Formula, Space group, Method, Bulk modulus [GPa], measured
monoclinic Mg7Si4O14(OH)2, "C2, #5", r2SCAN, 149, "Mg1.75SiH0.5O4 (alloy, hydrous wadsleyite, Imma): bulk modulus 153 GPa (single crystal, isothermal, K' fixed at 4, high-pressure X-ray diffraction)"